We ran PBEsol+DMFT on Hf4Ru (I4/m) and found that its electronic heat capacity coefficient γ is 16.280 mJ/(mol K²). We ran r²SCAN on Ag3Mg4F12 (Im-3) and found that its isochoric heat capacity (50 K) is 86 J/(mol K), its isochoric heat capacity (100 K) is 205 J/(mol K), its isochoric heat capacity (200 K) is 350 J/(mol K), its isochoric heat capacity (298 K) is 408 J/(mol K), its isochoric heat capacity (600 K) is 456 J/(mol K) and its isochoric heat capacity (1000 K) is 467 J/(mol K). We ran r2SCAN+DMFT at 600 K with a fixed double counting on Ti4AlN2 (Cmcm) and found that its magnetic ions' share of the states at the poorer edge of the gap by DMFT, taken as 0 if there is no gap or a wide band sets it is 0.00 % and its electronic heat capacity coefficient by DMFT is 9.1 mJ/(mol K²). When hexagonal Ti3Ru2CoAl3 intermetallic (P-62m, #189) is calculated with PBEsol+DMFT, the electronic heat capacity coefficient γ is 15.300 mJ/(mol K²). When Sc2O2Te (P-3m1) is calculated with PET-OMAD-S (machine-learned potential), the entropy at 298.15 K is 118.95 J/(mol K). We ran r²SCAN on tetragonal magnesium rhodium germanide Mg3Rh4Ge (P4/mmm, #123) and found that its energy above hull is 0.0 meV/atom, its cohesive energy is 4.47 eV/atom, its states at Fermi level is 0.31 per eV per atom, its unenhanced Sommerfeld coefficient is 5.76 mJ/(mol K²) and its density is 8.12 g/cm³. When monoclinic Ta6NbW2 intermetallic (C2/m, #12) is calculated with r²SCAN, the energy above hull is 12 meV/atom, the cohesive energy is 7.83 eV/atom, the states at Fermi level is 0.97 per eV per atom, the unenhanced Sommerfeld coefficient is 20.52 mJ/(mol K²), the density is 16.28 g/cm³ and the formation energy with spin-orbit coupling is -0.042 eV/atom. When MgLaNi2Bi2 (P-3m1) is calculated with PBEsol+DMFT, the electronic heat capacity coefficient γ is 9.450 mJ/(mol K²). When orthorhombic Ba2Cu3Au intermetallic (Fmmm, #69) is calculated with r²SCAN, the energy above hull is 53 meV/atom, the cohesive energy is 3.43 eV/atom, the states at Fermi level is 0.39 per eV per atom, the unenhanced Sommerfeld coefficient is 5.46 mJ/(mol K²), the density is 7.17 g/cm³ and the formation energy with spin-orbit coupling is -0.231 eV/atom. When tetragonal lanthanum iridium zinc silicide La2Ir4ZnSi3 (P-4m2, #115) is calculated with r²SCAN, the energy above hull is 7 meV/atom, the cohesive energy is 6.18 eV/atom, the states at Fermi level is 0.62 per eV per atom, the unenhanced Sommerfeld coefficient is 14.6 mJ/(mol K²), the density is 11.18 g/cm³ and the formation energy with spin-orbit coupling is -0.989 eV/atom. When orthorhombic CoNiCuIn intermetallic (Pmmm, #47) is calculated with PBEsol+DMFT, the electronic heat capacity coefficient γ is 49.20 mJ/(mol K²). In the lab, ZrC (Fm-3m) shows a heat capacity of 38 J/(mol K). We ran r²SCAN on rock-salt zirconium carbide (ZrC) (Fm-3m, #225) and found that its isochoric heat capacity (50 K) is 3.0 J/(mol K), its isochoric heat capacity (100 K) is 13.2 J/(mol K), its isochoric heat capacity (200 K) is 29.0 J/(mol K), its isochoric heat capacity (298 K) is 37.6 J/(mol K), its isochoric heat capacity (600 K) is 46.2 J/(mol K) and its isochoric heat capacity (1000 K) is 48.4 J/(mol K).